First-principles data

Compound; Space group; System; Method; Result
Co2B; I4/mcm, no. 140; substitutional hafnium on the cobalt site, 1 in every 16 substituted; DFT-HSE06; "DOS near EF (about ±0.4 eV) 0.212 states/eV per atom; near-EF spin polarization 22.55 %; total magnetic moment per cell 21 μ_B; max. atomic spin moment ms 1.857 μ_B"
WIr3O8; Immm, no. 71; -; r2SCAN+rVV10; "DOS near EF (about ±0.4 eV) 0.347 states/eV per atom; near-EF spin polarization 23.62 %; max. atomic spin moment ms 0.366 μ_B"